1. LiLa2Pt4Ge3 (P-4m2): r2SCAN meta-GGA intensity reflection coefficient at 450 nm 40 %, intensity reflection coefficient at 550 nm 40 %, intensity reflection coefficient at 633 nm 48 %, intensity reflection coefficient at 650 nm 47 %
2. NaLi3S2 (P-3m1), (01-11) surface: r2SCAN meta-GGA specific surface energy 0.21 J/m²
3. F6InZn (R-3), +2.4% uniaxial strain along [0001]: DFT (PBEsol) DOS near EF (about ±0.2 eV) 1.093 states/eV per atom, strain energy 1.375 meV/atom, tension-positive uniaxial stress 0.939 GPa
4. AgCu2MnSe4 (I-42m): r2SCAN meta-GGA Ag atomic magnetic moment μ(Ag) -0.12 μB, Cu atomic magnetic moment μ(Cu) -0.29 μB, Mn atomic magnetic moment μ(Mn) 3.59 μB, Se atomic magnetic moment μ(Se) -0.19 μB
5. BrCs (P63/mmc), (10-10) face, 12.9 Å film: DFT (PBEsol) surface electron affinity χ 0.87 eV
6. Cs2MgS3 (P-1): DFT (PBEsol) crystal density 3.36 g/cc, energy above the lowest-energy combination of other phases 44 meV/atom
7. Na3Pb2S6U (C2/m): r2SCAN meta-GGA calculated direct gap Eg^dir 1.58 eV, calculated E_gap with SO coupling 1.25 eV
8. Co3Ge2Ti2 (R3m): r2SCAN meta-GGA crystal density 7.55 g/cc